Computed values

[r2SCAN] La5S4Cl in I4/m: unit cell volume (Z = 2) = 508.8 Å³